## Ni₂TaTe₂ [Pnma, no. 62]
DFT-PBE results
enthalpy of formation: -0.37 eV/atom

## LiAl(CN2)2 [C2/m]
DFT (LDA) results
enthalpy of formation: -0.72 eV/atom

## CaPtSn [Pnma, no. 62]
DFT-PBE results
enthalpy of formation: -0.92 eV/atom

## Cs₂Ga₂As₂O₇ [P3̄m1, no. 164]
r²SCAN+rVV10 results
enthalpy of formation: -1.86 eV/atom